DFT results

monoclinic Ga2AlB3N2P4 (space group No. 8), biaxial ε∥ = +1.5%, (001) plane; PET-OMAD-S (machine-learned potential) (remark: without LO-TO splitting); maximum zone-center phonon frequency (no LO-TO splitting) 882 cm^-1